Calculated properties

Crystal; Symmetry; System; Theory; Remark; Result
VCoS3 (100); P21/m; 5.8 Å film; PBEsol+DMFT; -; electronic specific heat coefficient 23.780 mJ/(mol K²)
Pt5Pd2Zr; Fmmm; -; DFT (r2SCAN); -; "hull distance 34 meV per atom; cohesive energy per atom 5.85 eV/atom; density of states at the Fermi level 0.84 per eV per atom; γ_bare 15.76 mJ/(mol K²); ρ_calc 16.9 g/cm^3; formation energy per atom including spin-orbit coupling -0.540 eV/atom"
ordered LaGe0.75Si0.25; Pmm2; -; DFT (r2SCAN); -; "hull distance 23 meV per atom; cohesive energy per atom 4.90 eV/atom; density of states at the Fermi level 0.52 per eV per atom; γ_bare 2.46 mJ/(mol K²); ρ_calc 6.22 g/cm^3"
amorphous Ni50B28W22; -; -; DFT (r2SCAN); a learned potential made the glass; "density of states at the Fermi level 0.58 per eV per atom; bare linear-in-T coefficient of the electronic specific heat 1.7 ×10⁻⁴ k_B/K per atom"
Co2Ag2Cu; -; (001) film, about 11 Å thick (on the ordered crystal's own axes), with Ru for the outermost Ag; PBEsol+DMFT; -; electronic specific heat coefficient 59.10 mJ/(mol K²)
RhNiMo; Imm2; -; DFT (r2SCAN); -; "hull distance 19 meV per atom; cohesive energy per atom 5.37 eV/atom; density of states at the Fermi level 0.71 per eV per atom; γ_bare 5.04 mJ/(mol K²); ρ_calc 10.8 g/cm^3"
SrRhB2O6; R-3; -; DFT (r2SCAN); -; "hull distance 88 meV per atom; cohesive energy per atom 5.91 eV/atom; density of states at the Fermi level 0.33 per eV per atom; γ_bare 7.8 mJ/(mol K²); ρ_calc 4.50 g/cm^3"
Al3CuLiNiZr3; P-62c; at 12 GPa; PBEsol+DMFT; -; electronic specific heat coefficient 11.628 mJ/(mol K²)
PtSrKO3; C2/m; -; DFT (r2SCAN); -; "hull distance 60 meV per atom; cohesive energy per atom 4.53 eV/atom; density of states at the Fermi level 0.45 per eV per atom; γ_bare 6.30 mJ/(mol K²); ρ_calc 6.36 g/cm^3; formation energy per atom including spin-orbit coupling -1.734 eV/atom"
Ni2MgP2 (100); I4/mmm; 5.7 Å film; PBEsol+DMFT; -; electronic specific heat coefficient 4.320 mJ/(mol K²)
TiW2N3; P63mc; on the lattice of TiNb2N3; PBEsol+DMFT; -; electronic specific heat coefficient 8.052 mJ/(mol K²)
Ag3Ba2Se2S2; I4/mmm; -; r2SCAN+rVV10; -; "hull distance 35 meV per atom; cohesive energy per atom 3.96 eV/atom; density of states at the Fermi level 0.11 per eV per atom; γ_bare 2.34 mJ/(mol K²); ρ_calc 6.15 g/cm^3"